First-principles data

Within r2SCAN, intermetallic BaPd2In in R-3m is found to have a DOS at the Fermi level of 0.50 per eV per atom.
Pd5P2 (palladium phosphide) in C2/c was studied in r2SCAN, where its mean Pd Bader volume equals 15.9 Å3 and its mean P Bader volume equals 12.4 Å3.
Ti(0001) (P6_3/mmc)/NaBr(100) (Fm-3m), lattice match 2 was studied in r2SCAN+rVV10 (remark: this method failed a lab check: work of separation), where its work of separation per unit area equals 0.581 J m⁻².
ZrNi2Ge3 (zirconium nickel germanide) in I4/mmm was studied in r2SCAN, where its interband part of Im ε(ω) at a photon energy of 3 eV equals 18 and its interband part of Im ε(ω) at a photon energy of 5 eV equals 12.